DFT results

Within HSE06, a Ga monovacancy neighboring Cd incorporated on the Ga sublattice in zinc-blende GaP [F-43m, No. 216] (remark: Cd_Ga–v_Ga can rearrange into a lower defect; shallow levels aren't counted) is found to have a lowest charge at which the defect is stable of -4 e. Sc incorporated on the Si sublattice neighboring Be incorporated on the Si sublattice in 4H-CSi was studied in HSE06 (remark: Be_Si–Sc_Si can rearrange into a lower defect; shallow levels aren't counted), where its lowest charge at which the defect is stable equals -3 e. Within HSE06, Y incorporated on the Zr sublattice neighboring Al incorporated on the Si sublattice in zircon (O4SiZr) (remark: shallow levels aren't counted) is found to have a lowest charge at which the defect is stable of -2 e.